With DFT (r2SCAN), we obtain for triclinic Bi7Ta3O18 (P1, triclinic) (remark: signs depend on the cell's orientation) an electrons' part of the Pockels coefficient (r33) of 0.09 pm/V, an electrons' part of the Pockels coefficient (r42) of 0.18 pm/V, an electrons' part of the Pockels coefficient (r12) of 0.02 pm/V, an electrons' part of the Pockels coefficient (r11) of 0.10 pm/V, an electrons' part of the Pockels coefficient (r62) of -0.14 pm/V and an electrons' part of the Pockels coefficient (r61) of 0.02 pm/V. Calculations on the (100) surface of rock-salt HfC (Fm-3m) with DFT (r2SCAN) (remark: on (100), C next to Hf, H to C and Hf) yield a barrier to splitting gaseous CH4 in r2SCAN of 1.129 eV. With DFT (r2SCAN), we obtain for Ti6Nb3Au (P21/m) a states at Fermi level with spin-orbit coupling of 1.07 per eV per atom. Calculations on monoclinic Cs2RbPuCl6 (P2_1/c, monoclinic) with r²SCAN+rVV10 yield a site moments (Pu) of 4.70 μB. With hybrid DFT (HSE06), we obtain for Li on Ca's site in petedunnite (CaZnSi2O6) (C2/c) (remark: further charges may be stable) a transition level above valence band (0/-1) of 0.63 eV and a transition level below conduction band (0/-1) of 5.54 eV. With DFT (r2SCAN), we obtain for tetragonal TaCo4Al3 (I4/mmm, tetragonal) a nearest neighbours (Co–Al) of 2.48 Å and a nearest neighbours (Ta–Co) of 2.52 Å. With DFT (r2SCAN), we obtain for La2AgAl6Si4 (R-3m) a shear modulus of 46.5 GPa, a Young's modulus of 117 GPa, a Poisson ratio of 0.26, a density of 4.01 g/cm³, a hydrostatic bulk modulus of 81.8 GPa and a universal anisotropy index of 0.40. Calculations on tetragonal Ni5Al (P4/mmm, tetragonal) with PBEsol+SOC yield a theoretical band gap of 0.00 eV. Calculations on TaO2 (100) [P4_2/mnm] grown on GaF3 (0001) [R-3c] with r²SCAN+rVV10 yield a shortest distance across of 1.94 Å and an interface dipole of -1.87 eV. Calculations on I-42d CuGaTe2(110) on I-42d CuAlTe2(110) with r²SCAN+rVV10 (remark: this method missed its lab check) yield a conduction offset (film less substrate) of -0.73 eV. With HSE06+SOC, we obtain for electron transport in monoclinic GeO2 (C2, monoclinic) a Seebeck coefficient at 600 K (doping 1e+18 per cm³) of -488 μV/K, a Seebeck coefficient at 600 K (doping 1e+19 per cm³) of -293 μV/K and a Seebeck coefficient at 600 K (doping 1e+20 per cm³) of -120 μV/K. With DFT (PBEsol), we obtain for half-Heusler VCoSb (tetrahedral spin order) a mean distance to the nearest neighbour of 2.488 Å. With r²SCAN+rVV10, we obtain for monoclinic Ag(BF4)2 (C2/m, monoclinic) an energy above hull of 11 meV/atom, a cohesive energy of 4.66 eV/atom and a density of 3.81 g/cm³. Calculations on CrAu3 (Pm-3m) with DFT (r2SCAN) yield a density of 15.61 g/cm³, a mean distance to the nearest neighbour of 2.891 Å, a lattice constant a of 4.089 Å and a mean distance from the Au site to its 12 nearest neighbours of 2.891 Å. With DFT (r2SCAN), we obtain for orthorhombic LaWO4Cl (Pnma, orthorhombic) an electron mass (along c) of 0.80 m_e and an electron mass (along b) of 2.2 m_e. Calculations on orthorhombic NbAu5 (Cmmm, orthorhombic) (under biaxial strain of +1% in the (001) plane) with MS0 yield a density of states within about 0.2 eV of the Fermi level of 0.746 states/eV per atom, an energy relative to the unstrained cell of 1.008 meV/atom and a mean in-plane stress, positive in tension of 1.069 GPa.